r2SCAN+rVV10, corrected for spin-orbit coupling predicts that B3 beryllium telluride has an E_f of -0.45 eV per atom. r²SCAN gives La on Ca's site next to Y on Ca's site in CaF2 (space group Fm-3m) (remark: the host may rearrange around La_Ca–Y_Ca(-1); the host may rearrange around Y_Ca(-1)) an association energy for La(Ca)⁰ + Y(Ca)⁻ → (La(Ca)-Y(Ca))⁻ (positive means attraction) of 1.24 eV. r2SCAN+U and HSE06 predicts that FeTiO3 (space group P1) (remark: signs depend on the cell's orientation) has a piezoelectric charge constant (d21) of -0.3 pC/N, a piezoelectric charge constant (d22) of 1.4 pC/N, a piezoelectric charge constant (d23) of -0.8 pC/N, a piezoelectric charge constant (d24) of 0.8 pC/N, a piezoelectric charge constant (d25) of 0.3 pC/N and a piezoelectric charge constant (d26) of 2.1 pC/N. r2SCAN+rVV10 predicts that C2H12O4S (space group P21/c) has a S 3p PDOS per atom integrated over occupied states of 2.7 and an occupied S 3p band center relative to the valence band maximum of -4.23 eV.